First-principles data

With DFT (r2SCAN), we obtain for interstitial C in TaNi4Zn (F-43m) an E_bind (single C interstitial) of -1.73 eV, a relaxation volume of one C interstitial of 9.3 Å³ and a difference in total cell magnetic moment (with minus without one interstitial C atom) of 1.12 μ_B.